Calculated properties

1. C5FeO5 (C2/c), -1% biaxial strain in the (001) plane: HISS calculated band gap 5.43 eV